First-principles data

| Compound | Space group | Theory | Result |
|---|---|---|---|
| Al2 La1 Lu1 O6 | P4/mmm | PBE | unit cell volume (10 atoms) 105.0 Å³ |
| jadarite (NaLiHSiB$_3$O$_8$) | - | HSEsol | conventional cell volume (Z = 4) 583.8 Å³ |
| Cu2 S1 Se1 Sn1 Te1 | P2$_1$ | PET-MAD-S 1.6 (machine-learned potential) | unit cell volume 286.6 Å³; number of atoms in the cell 12 |
| Ga1 Mg1 Pt2 | P4/mmm | LDA | volume of the conventional unit cell (Z = 1) 58.33 Å³ |
| Al1 Mg1 Pt6 | Fm-3m | WC | unit cell volume (32 atoms) 475.5 Å³ |
| B2 O5 Ti1 | Pnna | r²SCAN+rVV10 | volume of the conventional unit cell 475.8 Å³; number of atoms in the cell 32 |
| Li5Ag | C2/m | r²SCAN | volume of the conventional unit cell (12 atoms) 213.6 Å³ |
| Ac1 K1 Pb2 Se4 | I4/mmm | PBEsol | cell volume V (16 atoms) 481.3 Å³ |
| zinc oxide (ZnO) | - | PET-OMat-S (machine-learned potential) | unit-cell volume 49.64 Å³; number of atoms in the cell 4; volume per atom 12.41 Å³ |
| Al4 Ga5 In1 P6 Sb4 | Cm | r²SCAN | cell volume 969.3 Å³; number of formula units Z 2; volume per atom 24.23 Å³ |
| Pd1 Sn1 Tm1 | P-62m | PBE | cell volume (9 atoms) 193.2 Å³ |
| copper(II) gallate (CuGa$_2$O$_4$) | I4$_1$/amd | r²SCAN+rVV10 | conventional cell volume (Z = 4) 283.1 Å³; volume per atom 10.11 Å³ |